CrB2 (R-3m) ((10-10) in-plane biaxial strain of +2.4%, no out-of-plane cell relaxation) was studied in LAK, where its average DOS within approximately ±0.2 eV of the Fermi level equals 0.375 states/eV per atom.

Within r2SCAN meta-GGA, ScTi3O(100) (Pm-3m) is found to have an E_surf of 1.42 J m⁻².

Within HSE06 with spin–orbit coupling, BiSb3Te6 (Cm) is found to have a minimum electron effective mass m*_e,min over all directions of 0.086 m_e, a conduction-band effective mass along the heaviest axis of 0.82 m_e, an electron DOS mass m_de of 0.21 m_e, an effective conduction band density of states (300 K) of 2.4e+18 cm^-3, an effective mass of holes of 0.14 m_e and a hole effective mass along the lightest direction of 0.11 m_e.

Within r2SCAN meta-GGA, La3Zr7Ir4 (C2/m) is found to have a volume per atom of 23.4 Å³ per atom.

Within r2SCAN meta-GGA, PdAu5 (Cmmm) is found to have a bulk elastic modulus of 158 GPa.

Within r2SCAN+rVV10, MgGa2SnN4 (Pc) is found to have a bulk elastic modulus of 166 GPa.

Within r2SCAN meta-GGA, FeNi6As (P4/mmm) is found to have an imaginary part of the interband dielectric function at 0.5 eV of 49, an imaginary part of the interband dielectric function at 0.75 eV of 41, an imaginary part of the interband dielectric function at 1 eV of 52, an imaginary part of the interband dielectric function at 1.25 eV of 56, an imaginary part of the interband dielectric function at 1.5 eV of 43 and an imaginary part of the interband dielectric function at 2 eV of 28.

LaFe2Ni3 (P6/mmm) was studied in r2SCAN meta-GGA, where its formation energy equals -0.13 eV per atom.

AuCu4 (I4/m) was studied in HSE06 hybrid DFT, where its min. optical phonon freq. at Γ (imag. as negative) equals 111.8 cm⁻¹.

YRhPtSi2 (P4/nmm) was studied in r2SCAN meta-GGA, where its principal component of the electric field gradient at the yttrium site equals 2.88 ×10²¹ V/m², its η_Q(Y) equals 0.00 and its η_Q(Rh) equals 0.00.

Na6AlF12 (R-3) was studied in r2SCAN shifted to the HSE06 gap, where its ordinary refractive index at 589 nm equals 1.46 and its refractive index n in the crystallographic c direction at λ = 589 nm equals 1.47.

MgNiO2(101) (I4_1/amd) (outermost layer MgO, subsurface NiO) was studied in r2SCAN+U, where its Mg surface-atom displacement along the outward normal, referenced to the slab center equals -0.10 Å and its O surface-atom displacement along the outward normal, referenced to the slab center equals 0.01 Å.

Electrons in orthorhombic GeS (Pnma) was studied in r2SCAN with spin–orbit coupling, where its thermoelectric power at 300 K and a carrier density of 1e+18 cm⁻³ equals -492 μV K⁻¹, its thermoelectric power at 300 K and a carrier density of 1e+19 cm⁻³ equals -304 μV K⁻¹, its thermoelectric power at 300 K and a carrier density of 1e+20 cm⁻³ equals -167 μV K⁻¹ and its thermoelectric power at 300 K and a carrier density of 1e+21 cm⁻³ equals -52 μV K⁻¹.

Within r2SCAN shifted to the HSE06 gap, RbIn(SeO3)2 (Pnma) is found to have a long-wavelength index of refraction of 1.77, a high-frequency dielectric constant of 3.12, a refractive index at 589 nm of 1.80, a birefringence Δn at long wavelengths of 0.085, an optical birefringence at 589 nm of 0.091 and an Abbe number (ν_d) of 37.

hexagonal diamond Si (P63/mmc) (-1.2% biaxial strain in the (11-20) plane) was studied in MN15-L, where its calculated minimum direct energy gap equals 1.665 eV. In experiments on unstrained Si (Fd-3m), the smallest direct gap is 3.48 eV.

Ag2MgAlSe4 (I-4) was studied in r2SCAN+rVV10, where its principal component of the electric field gradient at the magnesium site equals -0.16 ×10²¹ V/m², its η_Q(Mg) equals 0.00, its unsigned quadrupole coupling constant (QCC) of Mg equals 0.762 MHz, its highest Mg NQR frequency equals 0.229 MHz, its principal component of the electric field gradient at the aluminum site equals 0.19 ×10²¹ V/m² and its η_Q(Al) equals 0.00.

Within r2SCAN meta-GGA, AlMoReO6 (P42nm) is found to have a ρ of 7.39 g cm⁻³, an E_compound − E_competing phases of 13 meV/atom and an atomisation energy per atom of 6.03 eV per atom.

Within MACE-MPA-0 (machine-learned potential), BaCa2P2 (P-3m1) (uniaxial [11-20] strain of +1.5%) is found to have a volume per atom of 30.7 Å³ per atom.

A (100)-oriented surface of vasilite (Pd16S7) (outermost layer S (out of 3 S), subsurface 2 Pd and, on the other side, outermost layer 2 S (out of 3 S), subsurface 2 Pd) was studied in r2SCAN meta-GGA, where its mean surface energy γ equals 1.13 J m⁻² and its directionally averaged mean tensile surface stress f equals 1.8 N/m.

Within r2SCAN meta-GGA, Y2CuAg (Amm2) is found to have a R at λ = 450 nm of 44 %, a R at λ = 550 nm of 58 %, a R at λ = 633 nm of 67 % and a R at λ = 650 nm of 67 %.

Se on Br's site in NdBi2O4Br (P4/mmm) was studied in r2SCAN with HSE06 band edges, where its number of unpaired electrons (q = 0) equals 1 and its number of unpaired electrons (q = -1) equals 0.00.

TiMoGe2Si2 (Amm2) (uniaxial [001] strain of +2%) was studied in HSE06 hybrid DFT, where its average DOS within approximately ±0.2 eV of the Fermi level equals 0.331 states/eV per atom, its elastic strain energy equals 5.540 meV/atom and its longitudinal stress in uniaxial tension (+) or compression (−) equals 6.101 GPa.

Within r2SCAN+rVV10, CuInGeSe4 (I-4) (at 300 K) is found to have a frequency at which the normalised accumulated lattice thermal conductivity for 100 nm crystallites reaches 50% of 40 cm⁻¹ and a frequency at which the normalised accumulated lattice thermal conductivity for 100 nm crystallites reaches 90% of 70 cm⁻¹.

ZnO (P6_3mc) ((11-20) biaxial strain, ε = +0.5%) was studied in Tersoff (force field), where its min. optical phonon freq. at Γ (imag. as negative) equals 31.51 cm⁻¹.

LiLa(CO3)2 (C2/c) was studied in r2SCAN meta-GGA, where its F_vib including zero-point energy at 50 K equals 104 meV/atom, its F_vib including zero-point energy at 100 K equals 103 meV/atom, its F_vib including zero-point energy at 200 K equals 95 meV/atom, its F_vib including zero-point energy at 298 K equals 81 meV/atom, its F_vib including zero-point energy at 600 K equals 7 meV/atom and its F_vib including zero-point energy at 1000 K equals -140 meV/atom.

Within r2SCAN meta-GGA, Ag2CdO4 (I41/amd) (at 600 K) is found to have a κ-weighted median phonon group velocity for transport along the least conductive direction of 1.3 km s⁻¹ and a median lifetime of heat-carrying phonons along the direction of lowest thermal conductivity of 22 ps.

Within HSE06 with spin–orbit coupling, electron carriers in PbFCl-type BaHBr is found to have a maximum power factor divided by relaxation time at 300 K of 3.1 ×10¹⁰ W/(m K² s), a maximum power factor divided by relaxation time at 600 K of 8.8 ×10¹⁰ W/(m K² s) and a maximum power factor divided by relaxation time at 900 K of 16 ×10¹⁰ W/(m K² s).

beta-BaCu4S3 was studied in r2SCAN meta-GGA (remark: has imaginary modes), where its frequency of the highest polar LO mode equals 321 cm⁻¹.

Within r2SCAN meta-GGA, AuCu3 (Pmm2) is found to have an average DOS within approximately ±0.2 eV of the Fermi level of 0.284 states/eV per atom and an average electron speed at the Fermi level of 9.745 10⁵ m/s.

Rb(O2)2 (Cmce) was studied in r2SCAN meta-GGA, where its colour parameter L* equals 13, its a* equals 2, its CIELAB yellow-blue coordinate b* equals -6 and its chroma (C*_ab) equals 6.

Hf4Ga3Al (Pmm2) was studied in r2SCAN meta-GGA, where its ρ equals 10.57 g cm⁻³, its average nearest-neighbour interatomic distance equals 2.639 Å, its unit cell dimension a equals 3.796 Å, its b equals 3.891 Å, its unit-cell edge length c equals 10.10 Å and its mean bond length between the Hf site and its 7 nearest neighbours equals 2.847 Å.

Sr4CuTi3O12 (Im-3m) was studied in HSE06 hybrid DFT, where its largest sphere-integrated Cu moment magnitude equals 1.02 μ_B.